With r²SCAN, we obtain for the (20-1) surface of Ba3Ga4Si2 (C2/m, No. 12) (top layer Ga, then Ga and, on the other side, top layer Ba, then Ga) a mean E_surf of 0.83 J/m2 and an isotropic part of the mean tensile surface stress of 0.5 N/m.

Calculations on InSb2Se (P4/mmm, No. 123) with r2SCAN+rVV10 yield a theoretical density of 6.74 g/cm³, an energy relative to competing phases of 118 meV/atom, an atomisation energy per atom of 2.94 eV per atom and a N(EF) of 0.47 per eV per atom.

Calculations on HoZn3 (Pnma, No. 62) with r²SCAN yield a mean atoms-in-molecules (AIM) charge on Ho of 1.51 e and a mean atoms-in-molecules (AIM) charge on Zn of -0.50 e.

With Ziman's formula (on r2SCAN's electron-phonon coupling, with PBEsol's spin-orbit correction), we obtain for YThN2 (I41/amd, No. 141) (spin-orbit: if heavy) a d ln ρe-ph/dT at T = 300 K (r2SCAN, SOC-corrected where applicable) of 0.433 % per K.

With PBEsol+DMFT, we obtain for MnWSe4 (P2/c, No. 13) a maximum PM-phase persistent d-shell moment of 1.952 μB, a largest unscreened (instantaneous) d-shell local moment of 2.596 μB and a quasiparticle mass enhancement of 3.550.

With HSE, we obtain for Sr6Te3Se2S (C2/m, No. 12) an electronic dielectric constant of 4.96, a refractive index of 2.23, an optical birefringence of 0.012, a sub-bandgap reflectance of 0.145 and an electronic dipole polarizability of 53.8 Å³ per formula unit.

With r²SCAN, we obtain for Cu2ZnSiSeS3 (Cm) a DOS effective mass md* of the conduction band of 0.22 m_0, an effective DOS Nc (T = 300 K) of 2.7e+18 per cm³, an energy offset of the second conduction band from the first of 0.63 eV, a hole effective mass mh* of 0.96 m_0, a hole density-of-states effective mass of 1.6 m_0 and an effective DOS Nv (T = 300 K) of 4.9e+19 per cm³.

With r²SCAN, we obtain for CaLuAl3O7 (P21) a calculated bandgap energy of 4.77 eV.